optB86b-vdW predicts that Tl2S (space group P-3m1) (remark: doubtful: it relaxed to a cell whose proportions differ from the given one's by over 8%) has a unit cell volume (3 atoms) of 91.22 Å³.

r2SCAN+rVV10 gives Rb₂AuO₂ (space group I4/mmm, tetragonal) a cell volume V of 230.8 Å³ and a number of atoms in the cell of 10.

GGA-PBEsol predicts that Ba2RuTaO6 (space group P4/mmm) has a unit cell volume (Z = 1) of 132.2 Å³ and a volume per atom of 13.22 Å³.

GGA-PBEsol predicts that hcp Zn (space group P63/mmc) has a unit cell volume (2 atoms) of 27.83 Å³ and a volume per atom of 13.91 Å³.

r2SCAN+rVV10 predicts that HgCd₃STe₃ (space group Amm2, orthorhombic) has a volume of the unit cell of 514.4 Å³ and a number of formula units Z of 2.

PET-OMat-S (machine-learned potential) gives ordered Ge₁.₅Si₁.₅N₄ (space group C2, monoclinic) a unit cell volume (28 atoms) of 298.8 Å³.

r²SCAN predicts that NbGeAs (space group Pnma, orthorhombic) has a unit-cell volume (Z = 4) of 204.5 Å³.

r2SCAN+rVV10 gives SiAs₂Se₄ (space group P4₂/m, tetragonal) a volume of the conventional unit cell of 408.0 Å³ and a number of formula units Z of 2.

GFN1-xTB (tight binding) gives In₅PAs₄ (space group I4̄, tetragonal) a conventional cell volume of 555.1 Å³, a number of formula units Z of 2 and a volume per atom of 27.75 Å³.

PET-MAD-S 1.6 (machine-learned potential) predicts that MgZn₂S₃ (space group P3m1, trigonal) has a cell volume (Z = 1) of 123.4 Å³.

r²SCAN gives Pd₃F₁₀ (space group C2/m, monoclinic) a volume of the unit cell (26 atoms) of 366.6 Å³ and a volume per atom of 14.10 Å³.

MACE-MPA-0 (machine-learned potential) predicts that AlB2-type ScB2 (space group P6/mmm) has a unit cell volume (3 atoms) of 30.08 Å³.

MACE-MPA-0 (machine-learned potential) gives Cd₃Zn₃S₅Se (space group P3m1, trigonal) a unit-cell volume of 285.4 Å³, a number of atoms in the cell of 12 and a volume per atom of 23.78 Å³.

HSE06 predicts that W₃Ta₂MoAl₂ (space group Pm, monoclinic) has a unit cell volume of 126.7 Å³ and a number of formula units Z of 1.

HSE06 gives zincblende aluminium arsenide (space group F4̄3m, cubic) a unit cell volume of 184.0 Å³, a number of formula units Z of 4 and a volume per atom of 23.00 Å³.

r²SCAN predicts that ScZn₂Ga₃ (space group P4mm, tetragonal) has a volume of the unit cell of 194.6 Å³, a number of atoms in the cell of 12 and a volume per atom of 16.22 Å³.

GGA-PBEsol predicts that Cu₂Ag₂Zn (space group I4/mmm, tetragonal) has a cell volume V (Z = 2) of 138.7 Å³ and a volume per atom of 13.87 Å³.

r2SCAN+rVV10 predicts that NiC₄N₂H₈O₄ (space group C2/m, monoclinic) has a conventional cell volume (Z = 2) of 313.4 Å³.

GGA-PBEsol predicts that TaNb₃N₄O₄ (space group P1, triclinic) has a conventional cell volume of 126.7 Å³ and a number of formula units Z of 1.

vdW-DF-cx predicts that A15 Ti₃Ir has a cell volume V (Z = 2) of 122.0 Å³ and a volume per atom of 15.25 Å³.

MS2 predicts that LiSrBO₃ (space group P2₁/c, monoclinic) has a cell volume (Z = 4) of 280.6 Å³.

r²SCAN gives NbPtAu (space group Cmcm, orthorhombic) a cell volume (Z = 4) of 197.9 Å³ and a volume per atom of 16.49 Å³.

r²SCAN predicts that Rb2NaTlF6 (space group Fm-3m) has a unit cell volume (40 atoms) of 679.6 Å³.

r2SCAN0 gives NaLi₂AlF₆ (space group R3̄, rhombohedral) a cell volume V (hexagonal axes, Z = 3) of 304.7 Å³.